Computed values

r²SCAN+rVV10 gives SrYCuTe3 [Pnma, no. 62] a me* (DOS) of 0.64 m_e, an effective conduction band density of states (300 K) of 1.3e+19 per cm³, a splitting between the lowest and second-lowest conduction bands of 0.21 eV, a hole effective mass mp* of 0.56 m_e, a hole DOS effective mass of 0.74 m_e and a Nv at 300 K of 1.6e+19 per cm³.
In the lab, bulk Li2O (Fm-3m) shows a band gap of 8.0 eV (single crystal). rev-vdW-DF2 gives a (001)-oriented surface of anticotunnite Li2O (t_film = 5.8 Å) a theoretical electronic band gap of 2.30 eV.
r²SCAN with spin–orbit coupling predicts that ordered Sc2Se0.5S2.5 [C2/m, no. 12] (remark: The undoped crystal's own electrons and holes change the coefficient by 10 μV/K or more up to 10¹⁹ per cm³ at 600 K and up to 10²⁰ at 900 K, and the second set's often at heavier doping and lower temperature too. Those values, of which some even have their sign reversed, hang on the gap, and on giving electrons and holes the same relaxation time. r2SCAN usually makes a gap too narrow. HSE06 gives these bands a gap of 0.95 eV) has an undoped electrical conductivity over relaxation time along the third principal axis at 300 K of 0.00036 ×10¹⁸ per Ω m s, an undoped electrical conductivity over relaxation time along the third principal axis at 600 K of 0.046 ×10¹⁸ per Ω m s and an undoped electrical conductivity over relaxation time along the third principal axis at 900 K of 0.25 ×10¹⁸ per Ω m s.
r²SCAN gives YHf2N3 [P-3m1, no. 164] an optical absorption per unit volume of a small spherical particle in water between 400 and 700 nm of 59 μm²/μm³ and an optical absorption per unit volume of a small spherical particle in water between 700 and 1350 nm of 1.3 μm²/μm³.
r²SCAN with HSE06 band edges predicts that a F substitutional on O in MgSO4·H2O [C2/c, no. 15] (on the 4e position, fractional coordinates 0, 0.88, 0.25) has a transition level ε(-/+) measured from the VBM of 3.88 eV and a transition level ε(-/+) measured down from the CBM of 3.79 eV.
SCAN+rVV10 gives PuI3 [P63/m] (remark: doubtful) a theoretical electronic band gap of 0.00 eV.
PET-MAD-S 1.6 (machine-learned potential) predicts that FrCuF3 [I4/mcm, no. 140] has a lowest Γ-point phonon frequency excluding acoustic modes (imaginary reported as negative) of 52.20 cm-1.
HSE06+D3 predicts that C4Cl3CoO4Si [R3, no. 146] (at 1.5 gigapascals) has a lattice constant a of 9.591 Å, a length of lattice vector c of 8.632 Å, a mass density of 2.213 g/cm3, a ⟨dNN⟩ of 1.467 Å, a min. C–1NN distance of 1.134 Å and a maximum distance from C to its first-shell neighbors of 1.141 Å.
r²SCAN+rVV10 predicts that CsCuO [Cmcm, no. 63] has a lattice vibrational free energy at 50 K of 38 meV per atom, a lattice vibrational free energy at 100 K of 31 meV per atom, a lattice vibrational free energy at 200 K of 6 meV per atom, a lattice vibrational free energy at 298 K of -28 meV per atom, a lattice vibrational free energy at 600 K of -174 meV per atom and a lattice vibrational free energy at 1000 K of -425 meV per atom.
r²SCAN+rVV10 predicts that MgHg2Se3 [Imm2] has a nearest-neighbour Mg–Se distance of 2.56 Å and a nearest-neighbour Hg–Se distance of 2.66 Å.
r²SCAN+U predicts that a (01-1)-oriented surface of Sc2V3O8 [P-1, no. 2] (O termination above O and ScV) has a theoretical surface band gap of 0.62 eV.
r²SCAN predicts that La2Ga2Si [C2/m, no. 12] has an interband ε2 at 0.5 eV of 42, an interband ε2 at 0.75 eV of 32, an interband ε2 at 1 eV of 25, an interband ε2 at 1.25 eV of 22, an interband ε2 at 1.5 eV of 22 and an interband ε2 at 2 eV of 16.